Computed values

orthorhombic ScCs5O4 (No. 59) by HSE06 hybrid DFT => theoretical minimum direct band gap 3.02 eV, theoretical band gap with SOC 2.94 eV
orthorhombic HgMg2S3 (No. 43) by DFT-LDA => theoretical minimum direct band gap 1.72 eV, theoretical band gap with SOC 1.71 eV
triclinic MgLi7Si8O7N9 (No. 1) by HSE06 hybrid DFT => theoretical minimum direct band gap 5.68 eV
triclinic CsSeS (No. 2) by r2SCAN+rVV10 => theoretical minimum direct band gap 1.06 eV